Computed values

compound  symmetry  method  result
tetragonal Pt$_2$YGeSi  No. 129  r²SCAN  conventional cell volume (Z = 2) 177.9 Å³
NaBiW2O8  I-4  r2SCAN+rVV10  unit cell volume 311.8 Å³; number of formula units Z 2
rhombohedral AlInS$_3$  No. 155  LDA  unit cell volume (hexagonal axes) 579.1 Å³; number of formula units Z 6; volume per atom 19.30 Å³
tetragonal TaCaN$_2$  No. 141  PET-OMAD-S (machine-learned potential)  unit cell volume 186.4 Å³; number of atoms in the cell 16
orthorhombic HfSc$_2$CoO$_6$  No. 73  r2SCAN+U+rVV10  unit-cell volume 939.2 Å³; number of atoms in the cell 80
tetragonal OsNaRbO$_4$  No. 82  PBEsol  unit-cell volume (14 atoms) 293.8 Å³
monoclinic Ag$_2$CO$_3$  -  PBEsol  cell volume V (Z = 2) 147.7 Å³; volume per atom 12.30 Å³
tetragonal MnCuSb  No. 119  LDA  conventional cell volume (Z = 2) 101.9 Å³
orthorhombic Sn$_3$ZrO$_8$  No. 71  LDA  unit-cell volume (Z = 2) 286.2 Å³; volume per atom 11.92 Å³
orthorhombic MnCuBaSe$_3$  No. 63  MACE-MPA-0 (machine-learned potential)  cell volume V (Z = 4) 567.1 Å³
orthorhombic SnGeSi  No. 44  PET-OMat-S (machine-learned potential)  unit cell volume (12 atoms) 316.3 Å³
orthorhombic AuY  No. 63  HSEsol  volume of the unit cell (8 atoms) 185.9 Å³; volume per atom 23.24 Å³
orthorhombic AgMg$_2$  No. 74  r²SCAN  unit cell volume (24 atoms) 465.6 Å³; volume per atom 19.40 Å³
CaCl2-type CaBr$_2$  -  PET-OMat-S+D3(BJ) (machine-learned potential)  conventional cell volume 192.2 Å³; number of atoms in the cell 6; volume per atom 32.04 Å³
Ba2ZrNbO6  P4/mmm  r²SCAN  unit cell volume (Z = 1) 143.3 Å³; volume per atom 14.33 Å³
orthorhombic SnNi$_2$Ti$_2$Si  No. 31  PBE  volume of the conventional unit cell (12 atoms) 182.1 Å³